First-principles data

Within DFT (LDA), AsGaO2S [P4mm] is found to have an electron effective mass of 0.26 m₀.
MgScVS4 [Imma] was studied in DFT (r2SCAN), where its electron effective mass equals 1.20 m₀.
AgHgPO4 [#7] was studied in DFT-PBEsol, where its electron effective mass equals 0.52 m₀.
Cs2CdZn2S4 [#12] was studied in r2SCAN+rVV10, where its electron effective mass equals 0.28 m₀.
Cs2K2OBr2 [#139] was studied in WC, where its electron effective mass equals 0.37 m₀.
Within r2SCAN+rVV10, RbTlMgCl4 [#11] is found to have an electron effective mass of 0.80 m₀.
Mg2Cd3S2Te3 [Imm2] was studied in DFT-PBEsol, where its electron effective mass equals 0.12 m₀.
K2Ag2ThTe4 [#12] was studied in r2SCAN+rVV10, where its electron effective mass equals 0.61 m₀.
rubidium tetrachloropalladate(II) [#123] was studied in DFT-PBEsol (remark: doubtful), where its electron effective mass equals 1.12 m₀.
ordered AlP0.5Sb0.5 [#122] was studied in hybrid DFT (HSE06), where its electron effective mass equals 0.32 m₀.
Within AM05, MgTiF6 [Fm-3m] (remark: doubtful) is found to have an electron effective mass of 5.91 m₀.
A sheet of Mo2S2SeTe (+2.4% biaxial strain in its plane) was studied in r2SCAN+rVV10, where its electron effective mass equals 0.45 m₀.